Simulation summary

Within PET-MAD-S 1.6 (machine-learned potential), RbLiHfF6 [P312, No. 149] is found to have a cell volume V of 152.8 Å³ and a number of formula units Z of 1.
Within HSE06+D3, HgBr [I4/mmm] is found to have a cell volume V of 255.2 Å³ and a number of atoms in the cell of 8.
Within LAK, Ta2TiN3 [P-62c] is found to have a cell volume V (Z = 2) of 136.3 Å³.
Within r2SCAN+SOC, HfTi5C4 [P3m1, No. 156] is found to have a cell volume V of 127.6 Å³ and a number of formula units Z of 1.
ZnSbAs2 [Cm, No. 8] was studied in r2SCAN meta-GGA, where its cell volume V (Z = 2) equals 178.5 Å³.
Within r2SCAN+rVV10, Ba6GaBiO2 [P4/mmm] is found to have a cell volume V (10 atoms) of 317.3 Å³.
Heusler Co2MnSi was studied in GGA-PBEsol, where its cell volume V (Z = 4) equals 171.9 Å³.
Bi4HgS2I2 [C2/m] was studied in r2SCAN+D4, where its cell volume V (Z = 2) equals 634.9 Å³.
Within DFT-LDA, Ta2WRu [Fm-3m, No. 225] is found to have a cell volume V of 248.9 Å³ and a number of atoms in the cell of 16.
Ba3O2 [P4/nmm, No. 129] was studied in r2SCAN+rVV10, where its cell volume V equals 272.2 Å³ and its number of atoms in the cell equals 10.
BaPbHf2O6 [Imm2] was studied in r2SCAN meta-GGA, where its cell volume V equals 289.4 Å³ and its number of formula units Z equals 2.
LuHf2N2 [R-3m] was studied in r2SCAN meta-GGA, where its cell volume V (hexagonal axes) equals 218.2 Å³ and its number of formula units Z equals 3.
Within PET-OMAD-S (machine-learned potential), BaSrTi2O6 [R3m] is found to have a cell volume V (hexagonal axes) of 368.7 Å³ and a number of atoms in the cell of 30.
La7Pd3 [P6_3mc, No. 186] was studied in r2SCAN meta-GGA, where its cell volume V (Z = 2) equals 616.2 Å³ and its volume per atom equals 30.81 Å³.
Within CHGNet 0.3.0 (machine-learned potential), CuMoF6 [R-3] is found to have a cell volume V (hexagonal axes) of 332.0 Å³ and a number of atoms in the cell of 24.
Within GGA-PBEsol, Na2CdCl4 [Cmmm, No. 65] is found to have a cell volume V (Z = 2) of 349.0 Å³.
PdSn2 [I4_1/acd, No. 142] was studied in vdW-DF3-opt2, where its cell volume V equals 1057 Å³, its number of atoms in the cell equals 48 and its volume per atom equals 22.02 Å³.
GdAu2 [Imma, No. 74] was studied in r2SCAN meta-GGA, where its cell volume V equals 262.4 Å³ and its number of formula units Z equals 4.
CaMgS2 [R-3m, No. 166] was studied in GGA-PBEsol, where its cell volume V (hexagonal axes, Z = 3) equals 237.5 Å³.
La6AlInC2 [Fm-3m] was studied in GGA-PBEsol, where its cell volume V equals 1092 Å³ and its number of atoms in the cell equals 40.
Within GGA-PBE, CuAu-ordered Ga2PAs [P-4m2] is found to have a cell volume V of 90.37 Å³, a number of formula units Z of 1 and a volume per atom of 22.59 Å³.
Within HSEsol, Pt2Si [I4/mmm] is found to have a cell volume V (6 atoms) of 90.17 Å³.
Within r2SCAN+rVV10, Ge3As6S [C2/m, No. 12] is found to have a cell volume V (Z = 8) of 1998 Å³.
Ga2Si2O7 [C2/m, No. 12] was studied in r2SCAN meta-GGA, where its cell volume V (Z = 2) equals 229.1 Å³ and its volume per atom equals 10.41 Å³.